Calculated properties

DFT (r2SCAN) gives tetragonal Eu2Zn7Al (space group P-4m2, No. 115) (remark: doubtful) a density of states within about 0.2 eV of the Fermi level of 0.929 states/eV per atom and a spin polarisation near the Fermi level of 46.93 %.